First-principles data

plutonium osmium boride PuOsB4 (#65)
functional: r²SCAN
remark: metallic, and in good metals electrons carry most of the heat
bulk over shear modulus: 1.21
longitudinal sound speed: 6.33 km/s
transverse sound speed: 3.97 km/s
mean sound speed: 4.37 km/s
Debye temperature: 598 K
minimum lattice thermal conductivity: 1.7 W/(m K)

C4H3Cl4O4Rb (P-1)
functional: r2SCAN+rVV10
bulk over shear modulus: 1.98
longitudinal sound speed: 3.14 km/s
transverse sound speed: 1.72 km/s
mean sound speed: 1.92 km/s
Debye temperature: 231 K
minimum lattice thermal conductivity: 0.60 W/(m K)

ordered YIn0.8Al0.2 (#123)
functional: r²SCAN
remark: metallic, and in good metals electrons carry most of the heat
bulk over shear modulus: 2.58
longitudinal sound speed: 3.98 km/s
transverse sound speed: 2.01 km/s
mean sound speed: 2.26 km/s
Debye temperature: 227 K
minimum lattice thermal conductivity: 0.51 W/(m K)

manganese diphosphide (#58)
functional: r²SCAN
remark: metallic, and in good metals electrons carry most of the heat
bulk over shear modulus: 1.02
longitudinal sound speed: 7.45 km/s
transverse sound speed: 4.85 km/s
mean sound speed: 5.32 km/s
Debye temperature: 664 K
minimum lattice thermal conductivity: 1.7 W/(m K)

yttrium gallium sulfide Y2GaS (#166)
functional: r²SCAN
remark: metallic, and in good metals electrons carry most of the heat
bulk over shear modulus: 1.72
longitudinal sound speed: 5.25 km/s
transverse sound speed: 3.00 km/s
mean sound speed: 3.34 km/s
Debye temperature: 348 K
minimum lattice thermal conductivity: 0.77 W/(m K)

Sr-Ni-Ir compound SrNi2Ir3 (#191)
functional: r²SCAN
remark: metallic, and in good metals electrons carry most of the heat
bulk over shear modulus: 2.26
longitudinal sound speed: 4.82 km/s
transverse sound speed: 2.54 km/s
mean sound speed: 2.85 km/s
Debye temperature: 335 K
minimum lattice thermal conductivity: 0.86 W/(m K)

BiScB2O6 (#148)
functional: r²SCAN
bulk over shear modulus: 2.36
longitudinal sound speed: 6.61 km/s
transverse sound speed: 3.44 km/s
mean sound speed: 3.85 km/s
Debye temperature: 509 K
minimum lattice thermal conductivity: 1.5 W/(m K)

La2Rh3Cu (R-3m)
functional: r²SCAN
remark: metallic, and in good metals electrons carry most of the heat
bulk over shear modulus: 3.87
longitudinal sound speed: 4.20 km/s
transverse sound speed: 1.84 km/s
mean sound speed: 2.08 km/s
Debye temperature: 235 K
minimum lattice thermal conductivity: 0.63 W/(m K)